Simulation summary

Compound & Space group & Functional & Result \\
\hline
MgCd2Sn2S5 & R-3m & r²SCAN & cell volume V (hexagonal axes) 644.2 Å³; number of atoms in the cell 30 \\
rhombohedral Co$_3$FeO$_8$ & R$\bar{3}$, rhombohedral & GGA-PBE & volume of the conventional unit cell (hexagonal axes, Z = 3) 293.9 Å³ \\
Ta2Pt & Fmmm & r²SCAN & cell volume (Z = 4) 202.3 Å³ \\
hexagonal NbVC$_2$ & P$\bar{6}$m2, hexagonal & LDA & unit-cell volume (4 atoms) 46.17 Å³; volume per atom 11.54 Å³ \\
cubic In & Pm$\bar{3}$n, cubic & HSE & cell volume V 218.8 Å³; number of atoms in the cell 8; volume per atom 27.35 Å³ \\
triclinic Mn$_3$Ni$_3$Li$_4$O$_{10}$ & P$\bar{1}$, triclinic & r2SCAN+rVV10 & cell volume 172.6 Å³; number of atoms in the cell 20 \\
monoclinic ScSi$_2$O$_6$ & C2/m, monoclinic & r²SCAN & conventional cell volume 501.1 Å³; number of atoms in the cell 36 \\
rhombohedral Hg$_2$Cd$_3$Se$_2$Te$_3$ & R3m, rhombohedral & GGA-PBEsol & volume of the unit cell (hexagonal axes) 955.0 Å³; number of formula units Z 3; volume per atom 31.83 Å³ \\
NaTaBr6 & C2/m & r2SCAN+D3(BJ) & unit cell volume 495.2 Å³; number of atoms in the cell 16 \\
Co7AuAs16O48 & C2/m & r2SCAN+U & volume of the conventional unit cell (144 atoms) 1456 Å³; volume per atom 10.11 Å³ \\
orthorhombic HfBaSe$_3$ & Cmcm, orthorhombic & r2SCAN+rVV10 & unit cell volume 539.8 Å³; number of formula units Z 4 \\
rhombohedral InBBi$_2$ & R3m, rhombohedral & GGA-PBEsol & unit cell volume (hexagonal axes, Z = 3) 318.3 Å³; volume per atom 26.53 Å³ \\